Simulation summary

r2SCAN+rVV10 predicts that C8H7BrO (Cc) has a mean phonon frequency (C) of 841 cm-1, a mean phonon frequency (H) of 1638 cm-1, a mean phonon frequency (O) of 463 cm-1 and a mean phonon frequency (Br) of 112 cm-1.
DFT-r2SCAN predicts that Sr6BiAl(BO3)6 (R-3) has a mean phonon frequency (Sr) of 136 cm-1, a mean phonon frequency (Bi) of 105 cm-1, a mean phonon frequency (Al) of 401 cm-1, a mean phonon frequency (B) of 900 cm-1 and a mean phonon frequency (O) of 467 cm-1.